monoclinic Hf3SnO8 [#3], 119Sn Mössbauer resonance by r²SCAN => isomer shift (IS) at the Sn site relative to CaSnO3 or SnO2 0.06 mm/s, quadrupole splitting ΔE_Q of Sn -0.31 mm/s, main component V_zz of the EFG tensor at Sn 3.62 ×10²¹ V/m², η_Q(Sn) 0.38
cubic Ba2Au [#225] by r²SCAN => cell volume per atom 41.6 Å^3/atom
monoclinic Nb2O5(100) on rhombohedral MgTiO3(01-12) by r²SCAN+rVV10 with HSE06 band edges => ΔE_v (Nb2O5 relative to MgTiO3) 0.43 eV, ΔE_c (Nb2O5 relative to MgTiO3) -0.73 eV
trigonal InGeBiS [#156] by rev-vdW-DF2 => bulk modulus K 31 GPa
tetragonal Mn2Ni9Al [#123] by r²SCAN => 400–700 nm absorption cross section per volume of a sphere in water in the small-particle limit 12 μm²/μm³, 700–1350 nm absorption cross section per volume of a sphere in water in the small-particle limit 4.8 μm²/μm³
monoclinic VPd2Cu2 [#12] by r²SCAN => stiffness matrix element C44 99.3 GPa, stiffness matrix element C55 55.3 GPa, stiffness matrix element C66 99.0 GPa, stiffness matrix element C15 21.1 GPa, stiffness matrix element C25 8.8 GPa, stiffness matrix element C35 -23.4 GPa
triclinic Sc6PtP2Se3 [#2] by r²SCAN => density of electronic states g(E) within roughly 0.4 eV on either side of the Fermi level 0.481 states/eV per atom
rhombohedral Sc8As3PSe3 [#166] by r²SCAN => P 3p orbital occupancy per atom 4.1, occupied P 3p band center relative to the Fermi level -3.54 eV, Se 4p orbital occupancy per atom 4.8, occupied Se 4p band center relative to the Fermi level -4.89 eV
Ba2La2O5 [Pnma] by r²SCAN shifted to the HSE06 gap => refractive index along the a axis at 589 nm 1.95, b-axis refractive index at 589 nm 1.95, n_c(589 nm) 1.96
trigonal CuMgF6 [#149] by r²SCAN => theoretical smallest valence-to-conduction band separation at the same k-point 0.25 eV
orthorhombic PbZnS2 [#31] by r²SCAN => lowest zone-center optical phonon frequency (negative if imaginary) 30.36 cm^-1
B20 CoGe [P213], +1.5% biaxial strain in the (111) plane, other dimensions held by GGA-PBEsol => strain-induced change in total energy 6.614 meV atom⁻¹, average in-plane stress (tensile positive) 5.953 GPa